Simulation summary

At the r2SCAN+D3(BJ) level, Zr2BrCl3I4 (P1) shows a unit-cell volume (10 atoms) of 353.7 Å³.
According to PBEsol, ScMn2 (#227) has a unit-cell volume of 321.3 Å³, a number of formula units Z of 8 and a volume per atom of 13.39 Å³.
According to PBEsol, LiO (#225) has a unit-cell volume of 64.09 Å³ and a number of atoms in the cell of 8.
At the r2SCAN level, LaAlO3 (#74) shows a unit-cell volume (20 atoms) of 218.1 Å³.
According to r2SCAN, MgAuP (#194) has a unit-cell volume of 109.0 Å³ and a number of formula units Z of 2.
At the HSE06 level, SnSi4 (#12) shows a unit-cell volume of 452.4 Å³ and a number of atoms in the cell of 20.
At the PBEsol level, WSi2C3 (I-4m2) shows a unit-cell volume (12 atoms) of 134.6 Å³ and a volume per atom of 11.22 Å³.
At the MACE-MPA-0 (machine-learned potential) level, MgScTa (#107) shows a unit-cell volume of 125.1 Å³ and a number of atoms in the cell of 6.
At the PBE level, Dy2Ir2In (#127) shows a unit-cell volume of 216.6 Å³, a number of atoms in the cell of 10 and a volume per atom of 21.66 Å³.
According to r2SCANh, tilasite (CaMg(AsO4)F) has a unit-cell volume (32 atoms) of 385.9 Å³.
At the r2SCAN level, Sc4Te3Se (#65) shows a unit-cell volume of 387.8 Å³ and a number of formula units Z of 2.
At the r2SCAN level, Hf2SiAs3 (P-4m2) shows a unit-cell volume of 108.5 Å³ and a number of atoms in the cell of 6.